1. TiVCo2 in P4/mmm: r2SCAN absorptive part ε_2 of the interband dielectric function averaged from 800 to 2500 nm 24